Simulation summary

[r2SCAN] cubic KSrNi₂H₆ (Fm-3m, no. 225): unit cell volume (Z = 4) = 389.6 Å³
[HSE06] berlinite aluminium orthophosphate: unit cell volume (18 atoms) = 242.1 Å³, volume per atom = 13.45 Å³
[r2SCAN] rhombohedral LaMoN₃ (R3c, no. 161): unit cell volume (hexagonal axes, Z = 6) = 393.9 Å³, volume per atom = 13.13 Å³
[r2SCAN+D4] InSe (F-43m): unit cell volume (Z = 4) = 273.2 Å³
[PBE] alpha-dititanium trioxide: unit cell volume (hexagonal axes, Z = 6) = 316.5 Å³
[LDA] SrHg (Pm-3m): unit cell volume (2 atoms) = 57.11 Å³
[r2SCAN] In3AsP2 (Cc): unit cell volume (Z = 4) = 639.1 Å³, volume per atom = 26.63 Å³
[PBEsol] IrAl3 (P-6m2): unit cell volume = 60.66 Å³, number of formula units Z = 1
[r2SCAN] orthorhombic CdPb₂Sn₂Te₅ (Imm2, no. 44): unit cell volume (20 atoms) = 650.2 Å³
[r2SCAN] orthorhombic Ce₄B₃C₅ (Pmm2, no. 25): unit cell volume = 159.3 Å³, number of formula units Z = 1, volume per atom = 13.28 Å³
[PBEsol] tetragonal HfZrLiAg (P4mm, no. 99): unit cell volume (Z = 1) = 75.82 Å³
[PET-OMat-S (machine-learned potential)] orthorhombic WCo₂B₄ (Immm, no. 71): unit cell volume (Z = 2) = 115.8 Å³
[PBE+D3(BJ)] monoclinic CdNTe₃ (C2/m, no. 12): unit cell volume = 489.7 Å³, number of formula units Z = 4, volume per atom = 24.48 Å³
[HSE06] orthorhombic CaTi₂O₅ (Pmmn, no. 59): unit cell volume = 208.2 Å³, number of atoms in the cell = 16, volume per atom = 13.01 Å³
[PBE] monoclinic HfPtPd₂Ge₂ (P2/m, no. 10): unit cell volume = 199.1 Å³, number of formula units Z = 2
[PBEsol] TiRu3 (Pm-3m): unit cell volume = 55.11 Å³, number of formula units Z = 1
[r2SCAN] tetragonal Mn₆Fe₃Ga (I4₁md, no. 109): unit cell volume = 534.0 Å³, number of atoms in the cell = 40
[r2SCAN] hexagonal ScFe₃B₂ (P6/mmm, no. 191): unit cell volume (Z = 1) = 64.14 Å³
[r2SCAN] rhombohedral BaPd₂Ga (R-3m, no. 166): unit cell volume (hexagonal axes) = 283.6 Å³, number of formula units Z = 3, volume per atom = 23.63 Å³
[r2SCAN] monoclinic LaAu₂Al₃ (C2/m, no. 12): unit cell volume = 719.6 Å³, number of atoms in the cell = 36
[HSE06] orthorhombic BaSr₅ZrO₈ (Immm, no. 71): unit cell volume = 539.2 Å³, number of formula units Z = 2
[PBEsol] hexagonal Zn₄Pt₂GaSi (P-6m2, no. 187): unit cell volume = 121.1 Å³, number of formula units Z = 1
[r2SCAN] orthorhombic ScMo (Pmma, no. 51): unit cell volume = 74.52 Å³, number of atoms in the cell = 4
[PET-OMAD-S (machine-learned potential)] monoclinic nickel diphosphide: unit cell volume = 172.2 Å³, number of atoms in the cell = 12, volume per atom = 14.35 Å³
[r2SCAN] Sc4N (C2/c): unit cell volume = 396.6 Å³, number of atoms in the cell = 20
[r2SCAN] tetragonal Ag₂UO₄ (I4/mmm, no. 139): unit cell volume = 215.3 Å³, number of atoms in the cell = 14
[PBEsol] YFe (Pnma): unit cell volume = 158.4 Å³, number of atoms in the cell = 8, volume per atom = 19.80 Å³
[r2SCAN] trigonal NaTlIrF₆ (P-31c, no. 163): unit cell volume (Z = 2) = 327.6 Å³
[r2SCAN] monoclinic Sr₃PtZn (P2₁/m, no. 11): unit cell volume (Z = 2) = 342.4 Å³
[PET-OMat-S+D3(BJ) (machine-learned potential)] monoclinic Cs₃KAg₂P₂ (Pm, no. 6): unit cell volume (8 atoms) = 260.3 Å³
[r2SCAN] tetragonal MnCo₅Ga₂ (I4/mmm, no. 139): unit cell volume (Z = 2) = 185.9 Å³
[r2SCAN+rVV10] orthorhombic CuPS (Pnma, no. 62): unit cell volume = 205.0 Å³, number of formula units Z = 4, volume per atom = 17.08 Å³